DFT results

Task: estimate the r2SCAN+D3(BJ) result for Ga2ScN3 (Cm).
Answer: unit cell volume 293.8 Å³ and number of formula units Z 4